Calculated properties

Q: What does r²SCAN give for intermetallic Zr2Ni2AlBi [I-42d] (T = 300 K)?
A: The lattice thermal conductivity κ$_{L}$ is 8.8 W m-1 K-1, the k$_{L}$ (no isotope scattering) is 8.9 W m-1 K-1, the κ$_{L}$ at 100 nm grain size is 4.9 W m-1 K-1, the lattice contribution to the thermal diffusivity is 4.3 mm²/s, the volumetric heat capacity at constant volume is 2.04 MJ/(m³ K) and the anharmonic phonon linewidth as a percentage of phonon frequency (weighted by heat capacity) is 0.62.

Task: estimate the r2SCAN+U result for cubic Ba$_{2}$FeScO$_{6}$ [Fm$\bar{3}$m] (calculated at 300 K).
Answer: lattice thermal conductivity κ$_{L}$ 8.4 W m-1 K-1, k$_{L}$ (no isotope scattering) 8.5 W m-1 K-1, κ$_{L}$ at 100 nm grain size 5.4 W m-1 K-1, lattice contribution to the thermal diffusivity 3.2 mm²/s, volumetric heat capacity at constant volume 2.65 MJ/(m³ K) and anharmonic phonon linewidth as a percentage of phonon frequency (weighted by heat capacity) 1.6

Q: What does r²SCAN give for rhombohedral CaIn$_{2}$TiO$_{6}$ [R3] (calculated at 600 K)?
A: The lattice thermal conductivity along the a axis is 3.8 W m-1 K-1, the phonon thermal conductivity along b is 3.8 W m-1 K-1 and the lattice thermal conductivity along the c axis is 3.5 W m-1 K-1.

Q: What does r2SCAN+U give for manganese aluminate spinel [Fd$\bar{3}$m] (calculated at 300 K)?
A: The lattice thermal conductivity κ$_{L}$ is 19 W m-1 K-1, the k$_{L}$ (no isotope scattering) is 19 W m-1 K-1, the κ$_{L}$ at 100 nm grain size is 11 W m-1 K-1, the lattice contribution to the thermal diffusivity is 6.5 mm²/s, the volumetric heat capacity at constant volume is 2.90 MJ/(m³ K) and the anharmonic phonon linewidth as a percentage of phonon frequency (weighted by heat capacity) is 1.1.

Q: What does r2SCAN+rVV10 give for hexagonal ordered Ba$_{0.25}$Ca$_{0.75}$Se [P6$_{3}$/mmc] (calculated at 600 K)?
A: The lattice thermal conductivity κ$_{L}$ is 2.4 W m-1 K-1, the k$_{L}$ (no isotope scattering) is 2.4 W m-1 K-1, the κ$_{L}$ at 100 nm grain size is 2.0 W m-1 K-1, the lattice contribution to the thermal diffusivity is 1.6 mm²/s, the volumetric heat capacity at constant volume is 1.46 MJ/(m³ K) and the anharmonic phonon linewidth as a percentage of phonon frequency (weighted by heat capacity) is 2.5.

Task: estimate the r2SCAN+rVV10 result for 1T-hafnium ditelluride [P$\bar{3}$m1] (calculated at 600 K).
Answer: lattice thermal conductivity κ$_{L}$ 2.6 W m-1 K-1, k$_{L}$ (no isotope scattering) 2.6 W m-1 K-1, κ$_{L}$ at 100 nm grain size 1.9 W m-1 K-1, lattice contribution to the thermal diffusivity 2.0 mm²/s, volumetric heat capacity at constant volume 1.33 MJ/(m³ K) and anharmonic phonon linewidth as a percentage of phonon frequency (weighted by heat capacity) 3.7

Task: estimate the r²SCAN result for scheelite dysprosium vanadate (calculated at 300 K).
Answer: lattice thermal conductivity along the a axis 7.1 W m-1 K-1, phonon thermal conductivity along b 7.1 W m-1 K-1 and lattice thermal conductivity along the c axis 5.9 W m-1 K-1

Q: What does r2SCAN+rVV10 give for triclinic BGGSe (BaGa$_{2}$GeSe$_{6}$) [P1] (calculated at 600 K)?
A: The lattice thermal conductivity κ$_{L}$ is 0.48 W m-1 K-1, the k$_{L}$ (no isotope scattering) is 0.48 W m-1 K-1, the κ$_{L}$ at 100 nm grain size is 0.44 W m-1 K-1, the lattice contribution to the thermal diffusivity is 0.31 mm²/s, the volumetric heat capacity at constant volume is 1.54 MJ/(m³ K) and the anharmonic phonon linewidth as a percentage of phonon frequency (weighted by heat capacity) is 5.9.

Q: What does r²SCAN give for MoFeSi [F-43m] (at 600 K)?
A: The lattice thermal conductivity κ$_{L}$ is 19 W m-1 K-1, the k$_{L}$ (no isotope scattering) is 20 W m-1 K-1, the κ$_{L}$ at 100 nm grain size is 13 W m-1 K-1, the lattice contribution to the thermal diffusivity is 6.7 mm²/s, the volumetric heat capacity at constant volume is 2.87 MJ/(m³ K) and the anharmonic phonon linewidth as a percentage of phonon frequency (weighted by heat capacity) is 0.77.

Q: What does r²SCAN give for hexagonal SrCoOSe [P6$_{3}$mc] (calculated at 600 K)?
A: The lattice thermal conductivity κ$_{L}$ is 3.5 W m-1 K-1, the k$_{L}$ (no isotope scattering) is 3.5 W m-1 K-1, the κ$_{L}$ at 100 nm grain size is 2.8 W m-1 K-1, the lattice contribution to the thermal diffusivity is 1.7 mm²/s, the volumetric heat capacity at constant volume is 2.01 MJ/(m³ K) and the anharmonic phonon linewidth as a percentage of phonon frequency (weighted by heat capacity) is 2.7.

Q: What does r2SCAN+rVV10 give for orthorhombic InAlSe$_{3}$ [Cmc2$_{1}$] (calculated at 300 K)?
A: The lattice thermal conductivity κ$_{L}$ is 2.9 W m-1 K-1, the k$_{L}$ (no isotope scattering) is 3.0 W m-1 K-1, the κ$_{L}$ at 100 nm grain size is 1.8 W m-1 K-1, the lattice contribution to the thermal diffusivity is 2.0 mm²/s, the volumetric heat capacity at constant volume is 1.50 MJ/(m³ K) and the anharmonic phonon linewidth as a percentage of phonon frequency (weighted by heat capacity) is 2.1.

Task: estimate the r2SCAN+rVV10 result for monoclinic lanthanum(III) selenide (La$_{2}$Se$_{3}$) [P2$_{1}$/m] (calculated at 300 K).
Answer: lattice thermal conductivity κ$_{L}$ 2.3 W m-1 K-1, k$_{L}$ (no isotope scattering) 2.3 W m-1 K-1, κ$_{L}$ at 100 nm grain size 1.7 W m-1 K-1, lattice contribution to the thermal diffusivity 1.7 mm²/s, volumetric heat capacity at constant volume 1.33 MJ/(m³ K) and anharmonic phonon linewidth as a percentage of phonon frequency (weighted by heat capacity) 1.4

Task: estimate the r²SCAN result for InGaN2 [I-42d] (at 600 K).
Answer: lattice thermal conductivity κ$_{L}$ 27 W m-1 K-1, k$_{L}$ (no isotope scattering) 27 W m-1 K-1, κ$_{L}$ at 100 nm grain size 14 W m-1 K-1, lattice contribution to the thermal diffusivity 9.4 mm²/s, volumetric heat capacity at constant volume 2.86 MJ/(m³ K) and anharmonic phonon linewidth as a percentage of phonon frequency (weighted by heat capacity) 0.67

Task: estimate the r²SCAN result for orthorhombic yttrium fluoride (YF$_{3}$) [Cmcm] (calculated at 300 K).
Answer: lattice thermal conductivity κ$_{L}$ 6.1 W m-1 K-1, k$_{L}$ (no isotope scattering) 6.1 W m-1 K-1, κ$_{L}$ at 100 nm grain size 4.9 W m-1 K-1, lattice contribution to the thermal diffusivity 2.1 mm²/s, volumetric heat capacity at constant volume 2.95 MJ/(m³ K) and anharmonic phonon linewidth as a percentage of phonon frequency (weighted by heat capacity) 2.6

Q: What does r²SCAN give for tetragonal AgAlSiS$_{4}$ [I$\bar{4}$] (calculated at 600 K)?
A: The lattice thermal conductivity κ$_{L}$ is 1.3 W m-1 K-1, the k$_{L}$ (no isotope scattering) is 1.3 W m-1 K-1, the κ$_{L}$ at 100 nm grain size is 0.96 W m-1 K-1, the lattice contribution to the thermal diffusivity is 0.74 mm²/s, the volumetric heat capacity at constant volume is 1.79 MJ/(m³ K) and the anharmonic phonon linewidth as a percentage of phonon frequency (weighted by heat capacity) is 6.1.

Task: estimate the r2SCAN+rVV10 result for monoclinic Cs$_{2}$NiP$_{2}$S$_{6}$ [P2$_{1}$/c] (calculated at 300 K).
Answer: lattice thermal conductivity κ$_{L}$ 1.0 W m-1 K-1, k$_{L}$ (no isotope scattering) 1.0 W m-1 K-1, κ$_{L}$ at 100 nm grain size 0.85 W m-1 K-1, lattice contribution to the thermal diffusivity 0.74 mm²/s, volumetric heat capacity at constant volume 1.40 MJ/(m³ K) and anharmonic phonon linewidth as a percentage of phonon frequency (weighted by heat capacity) 4.1

Q: What does r2SCAN+U give for monoclinic Ni$_{2}$P$_{5}$O$_{15}$ [P2/c] (calculated at 300 K) (remark: metallic, and in good metals electrons carry most of the heat; the lattice part leaves out scattering by electrons, so may be too high)?
A: The lattice thermal conductivity along the a axis is 2.0 W m-1 K-1, the phonon thermal conductivity along b is 1.3 W m-1 K-1 and the lattice thermal conductivity along the c axis is 1.9 W m-1 K-1.

Q: What does r²SCAN give for Sm3CuSiS7 [P63] (at 300 K)?
A: The lattice thermal conductivity κ$_{L}$ is 2.5 W m-1 K-1, the k$_{L}$ (no isotope scattering) is 2.5 W m-1 K-1, the κ$_{L}$ at 100 nm grain size is 1.6 W m-1 K-1, the lattice contribution to the thermal diffusivity is 1.4 mm²/s, the volumetric heat capacity at constant volume is 1.77 MJ/(m³ K) and the anharmonic phonon linewidth as a percentage of phonon frequency (weighted by heat capacity) is 1.7.

Task: estimate the r²SCAN result for tetragonal BaPt$_{2}$S$_{3}$ [P4$_{1}$2$_{1}$2] (calculated at 300 K).
Answer: lattice thermal conductivity κ$_{L}$ 1.5 W m-1 K-1, k$_{L}$ (no isotope scattering) 1.5 W m-1 K-1, κ$_{L}$ at 100 nm grain size 1.2 W m-1 K-1, lattice contribution to the thermal diffusivity 0.94 mm²/s, volumetric heat capacity at constant volume 1.56 MJ/(m³ K) and anharmonic phonon linewidth as a percentage of phonon frequency (weighted by heat capacity) 3.0

Task: estimate the r²SCAN result for monoclinic Mg$_{2}$Pt$_{3}$O$_{8}$ [C2/m] (calculated at 300 K).
Answer: lattice thermal conductivity along the a axis 12 W m-1 K-1, phonon thermal conductivity along b 33 W m-1 K-1 and lattice thermal conductivity along the c axis 42 W m-1 K-1

Q: What does r2SCAN+U give for NiMnO2(OH) [Cmc21] (at 300 K)?
A: The lattice thermal conductivity along the a axis is 36 W m-1 K-1, the phonon thermal conductivity along b is 12 W m-1 K-1 and the lattice thermal conductivity along the c axis is 14 W m-1 K-1.

Q: What does r²SCAN give for tetragonal MgP$_{2}$ [P4$_{3}$2$_{1}$2] (calculated at 600 K)?
A: The lattice thermal conductivity along the a axis is 5.5 W m-1 K-1, the phonon thermal conductivity along b is 5.5 W m-1 K-1 and the lattice thermal conductivity along the c axis is 3.8 W m-1 K-1.

Q: What does r²SCAN give for ilmenite-type zinc metagermanate (calculated at 300 K)?
A: The lattice thermal conductivity κ$_{L}$ is 9.4 W m-1 K-1, the k$_{L}$ (no isotope scattering) is 9.6 W m-1 K-1, the κ$_{L}$ at 100 nm grain size is 6.0 W m-1 K-1, the lattice contribution to the thermal diffusivity is 3.0 mm²/s, the volumetric heat capacity at constant volume is 3.10 MJ/(m³ K) and the anharmonic phonon linewidth as a percentage of phonon frequency (weighted by heat capacity) is 1.8.

Task: estimate the r²SCAN result for orthorhombic La$_{3}$NS$_{3}$ [Pnma] (calculated at 300 K).
Answer: lattice thermal conductivity κ$_{L}$ 2.1 W m-1 K-1, k$_{L}$ (no isotope scattering) 2.1 W m-1 K-1, κ$_{L}$ at 100 nm grain size 1.6 W m-1 K-1, lattice contribution to the thermal diffusivity 1.3 mm²/s, volumetric heat capacity at constant volume 1.56 MJ/(m³ K) and anharmonic phonon linewidth as a percentage of phonon frequency (weighted by heat capacity) 1.9

Task: estimate the r²SCAN result for trigonal Ca$_{4}$Ta$_{2}$O$_{9}$ [P$\bar{3}$c1] (calculated at 600 K).
Answer: lattice thermal conductivity along the a axis 2.6 W m-1 K-1, phonon thermal conductivity along b 2.6 W m-1 K-1 and lattice thermal conductivity along the c axis 2.7 W m-1 K-1

Task: estimate the r2SCAN+rVV10 result for Cs2SeBr4Cl2 [I4/mmm] (at 300 K).
Answer: lattice thermal conductivity κ$_{L}$ 0.66 W m-1 K-1, k$_{L}$ (no isotope scattering) 0.69 W m-1 K-1, κ$_{L}$ at 100 nm grain size 0.60 W m-1 K-1, lattice contribution to the thermal diffusivity 0.53 mm²/s, volumetric heat capacity at constant volume 1.24 MJ/(m³ K) and anharmonic phonon linewidth as a percentage of phonon frequency (weighted by heat capacity) 4.3

Q: What does r2SCAN+U give for orthorhombic NiCoGeO$_{4}$ [Imma] (calculated at 600 K)?
A: The lattice thermal conductivity κ$_{L}$ is 13 W m-1 K-1, the k$_{L}$ (no isotope scattering) is 13 W m-1 K-1, the κ$_{L}$ at 100 nm grain size is 7.9 W m-1 K-1, the lattice contribution to the thermal diffusivity is 3.4 mm²/s, the volumetric heat capacity at constant volume is 3.76 MJ/(m³ K) and the anharmonic phonon linewidth as a percentage of phonon frequency (weighted by heat capacity) is 2.8.

Q: What does r2SCAN+U give for Ba2TaWO6 [Fm-3m] (at 600 K)?
A: The lattice thermal conductivity κ$_{L}$ is 4.8 W m-1 K-1, the k$_{L}$ (no isotope scattering) is 4.9 W m-1 K-1, the κ$_{L}$ at 100 nm grain size is 3.9 W m-1 K-1, the lattice contribution to the thermal diffusivity is 1.7 mm²/s, the volumetric heat capacity at constant volume is 2.80 MJ/(m³ K) and the anharmonic phonon linewidth as a percentage of phonon frequency (weighted by heat capacity) is 3.4.

Q: What does r2SCAN+rVV10 give for tetragonal Ba$_{3}$GeS$_{5}$ [I4/mcm] (calculated at 300 K)?
A: The lattice thermal conductivity κ$_{L}$ is 0.78 W m-1 K-1, the k$_{L}$ (no isotope scattering) is 0.79 W m-1 K-1, the κ$_{L}$ at 100 nm grain size is 0.69 W m-1 K-1, the lattice contribution to the thermal diffusivity is 0.55 mm²/s, the volumetric heat capacity at constant volume is 1.43 MJ/(m³ K) and the anharmonic phonon linewidth as a percentage of phonon frequency (weighted by heat capacity) is 5.4.

Task: estimate the r²SCAN result for tetragonal ordered ZnGe$_{0.5}$Si$_{0.5}$P$_{2}$ [I$\bar{4}$] (calculated at 300 K).
Answer: lattice thermal conductivity κ$_{L}$ 31 W m-1 K-1, k$_{L}$ (no isotope scattering) 32 W m-1 K-1, κ$_{L}$ at 100 nm grain size 7.4 W m-1 K-1, lattice contribution to the thermal diffusivity 17 mm²/s, volumetric heat capacity at constant volume 1.83 MJ/(m³ K) and anharmonic phonon linewidth as a percentage of phonon frequency (weighted by heat capacity) 0.74

Task: estimate the r2SCAN+rVV10 result for orthorhombic ordered TlTe$_{0.5}$S$_{1.5}$ [Pnma] (calculated at 300 K).
Answer: lattice thermal conductivity κ$_{L}$ 0.60 W m-1 K-1, k$_{L}$ (no isotope scattering) 0.61 W m-1 K-1, κ$_{L}$ at 100 nm grain size 0.52 W m-1 K-1, lattice contribution to the thermal diffusivity 0.42 mm²/s, volumetric heat capacity at constant volume 1.45 MJ/(m³ K) and anharmonic phonon linewidth as a percentage of phonon frequency (weighted by heat capacity) 5.7

Q: What does r²SCAN give for monoclinic KCrP$_{2}$S$_{7}$ [C2] (calculated at 300 K)?
A: The lattice thermal conductivity along the a axis is 1.3 W m-1 K-1, the phonon thermal conductivity along b is 0.67 W m-1 K-1 and the lattice thermal conductivity along the c axis is 0.29 W m-1 K-1.